Calculated properties

When Ti3RhGe2 [Immm] is calculated with r2SCAN, the unscreened plasma energy of free electrons is 3.30 eV, the least unscreened plasma energy over polarisations is 2.64 eV, the lowest plasmon is 18.40 eV, the plasmonic quality −ε1/ε2 at 633 nm is 0.05, the sunlight absorbed by an opaque piece is 45 % and the daylight through a 10 nm film is 26 %.
When Y2Sc2InN5 [C2] is calculated with PBEsol, the formation energy is -1.52 eV/atom.
When MnFe2Ge3 [Cmmm] is calculated with r2SCAN, the lowest optical phonon at the zone centre (negative if imaginary) is 126.0 cm⁻¹.
When BeS [P63mc] is calculated with diffusion Monte Carlo on cohesion (with LDA's fixed nodes), the cohesive energy by diffusion Monte Carlo is 4.40 eV per atom. Experimentally, BeS (F-43m) has a cohesive energy of 200 kcal/mol (four-coordinate structure).